| Formula | Symmetry | Functional | Remark | Result |
|---|---|---|---|---|
| sulvanite TaCu₃S₄ | - | PET-MAD-S 1.6 (machine-learned potential) | - | unit cell volume 166.1 Å³; number of formula units Z 1 |
| CrSe₂O₆ | P-3 | DFT-r2SCAN | - | unit cell volume 126.5 Å³; number of formula units Z 1 |
| NiCaSi₂ | R-3m | TM | - | unit cell volume (hexagonal axes) 204.1 Å³; number of atoms in the cell 12 |
| Zn₄CuP₃ | Cm | DFT-r2SCAN | - | unit cell volume (Z = 2) 270.6 Å³ |
| PtSSe | I212121 | DFT-PBEsol | - | unit cell volume 229.8 Å³; number of atoms in the cell 12 |
| Li2H | R-3m | optB86b-vdW | - | unit cell volume (hexagonal axes, Z = 3) 104.6 Å³ |
| Sb₂SeTe₂ | P2₁/m | HSE06+D3 | - | unit cell volume 309.1 Å³; number of atoms in the cell 10 |
| CuBe2GaTe4 | I-42m | r2SCAN+rVV10 | - | unit cell volume (16 atoms) 393.6 Å³ |
| MgSeO₄ | I-4 | DFT-r2SCAN | - | unit cell volume (Z = 2) 222.1 Å³ |
| GaIn₃SbAs₃ | Pm | PBE+D3 | doubtful: the cell isn't fully relaxed | unit cell volume 234.0 Å³; number of formula units Z 1 |
| ThSbS | P4/nmm | DFT-r2SCAN | - | unit cell volume 151.4 Å³; number of formula units Z 2; volume per atom 25.23 Å³ |
| Hf₄Sc | I4/m | PET-OMAD-S (machine-learned potential) | - | unit cell volume (Z = 2) 217.3 Å³ |
| beta-cristobalite SiO₂ | I-42d | non-SCC DFTB (tight binding) | - | unit cell volume 168.9 Å³; number of formula units Z 4; volume per atom 14.08 Å³ |
| ZrGeSi2 | Cmcm | DFT-r2SCAN | - | unit cell volume (Z = 20) 1458 Å³ |
| AlB2-type Ga₂Ba | - | DFT-r2SCAN | - | unit cell volume 86.61 Å³; number of formula units Z 1; volume per atom 28.87 Å³ |
| HfSi₄CGe₄ | R3m | DFT-r2SCAN | - | unit cell volume (hexagonal axes) 585.6 Å³; number of formula units Z 3 |
| RbO₂I | Cmcm | DFT-PBEsol | - | unit cell volume (16 atoms) 332.5 Å³ |
| L21 AlHfNi₂ | - | r2SCAN+D3 | - | unit cell volume (16 atoms) 217.4 Å³ |
| Sn₂InPd₉ | P4/mmm | DFT-r2SCAN | - | unit cell volume 192.1 Å³; number of atoms in the cell 12 |
| RhIrMoCo | Pmmm | DFT-PBEsol | - | unit cell volume 52.64 Å³; number of formula units Z 1; volume per atom 13.16 Å³ |
| HgCu₁₅LaSr₃₉O₆₄ | P1 | r2SCAN+U | - | unit cell volume (120 atoms) 1714 Å³ |
| Ti6W3Ni2Pd | Immm | DFT-PBEsol | - | unit cell volume 348.7 Å³; number of atoms in the cell 24 |
| Au₄La₃Ca₃ | Amm2 | DFT-r2SCAN | - | unit cell volume (Z = 2) 572.4 Å³ |
| InPt₆Ni | P4/mmm | DFT-r2SCAN | - | unit cell volume (Z = 1) 122.4 Å³ |